DFT results

monoclinic CaTe3O8 (space group C2/c); r2SCAN; total magnetic moment per atom: 0.0 μ_B/atom
monoclinic Yb2Cr2C3 (space group C2/m); r2SCAN; total magnetic moment per atom: 0.0 μ_B/atom
tetragonal U2SbN2 (space group I4/mmm); r2SCAN; total magnetic moment per atom: 0.6 μ_B/atom
rhombohedral Zr4CrN5 (space group R-3m), uniaxially strained by +3.6% along [0001]; LDA; total magnetic moment per atom: 0.2 μ_B/atom
orthorhombic CrFCl2 (space group Immm), +2% (001) biaxial strain, out-of-plane dimension fixed; SCAN; total magnetic moment per atom: 0.8 μ_B/atom
tetragonal CrPt6Ga (space group P4/mmm); r2SCAN; total magnetic moment per atom: 0.4 μ_B/atom
orthorhombic KAgPu2S4 (space group Cmcm); r2SCAN; total magnetic moment per atom: 0.0 μ_B/atom
triclinic KNa2ScAl2V8Si14O46 (space group P1); r2SCAN+U+rVV10 (remark: the magnetic order is undecided); total magnetic moment per atom: 0.1 μ_B/atom